1. Na₂Al₂Ti₂O₇ (P1, triclinic): r²SCAN+U unit cell volume 150.2 Å³, number of formula units Z 1